Computed values

r2SCAN gives Fe₄ZnGe [C2/m, no. 12] a magnitude of CQ(Ge) of 29.5 MHz and a highest ν_NQR(Ge) of 4.92 MHz.